Calculated properties

HfCrCuS4 (space group Imma), (110) face, terminated by a half-occupied layer of Cu, with S beneath by DFT (r2SCAN) → outer atoms move out from slab middle (Cu) -1.67 Å
cation-ordered wurtzite WZn3N4, vacancy on the N sublattice, 2a site at (0, 0.14, 0.62) by r2SCAN with HSE06 band edges (remark: further charges may be stable) → zero phonon line (hole capture at charge 0) 2.37 eV, relaxation energy (hole capture at charge 0) 0.50 eV, mean phonon energy (hole capture at charge 0) 59 meV, lower bound on the Huang Rhys factor (hole capture at charge 0) 8.4, classical barrier to nonradiative capture (hole capture at charge 0) 1.76 eV, emission peak if radiative (hole capture at charge 0) 1.87 eV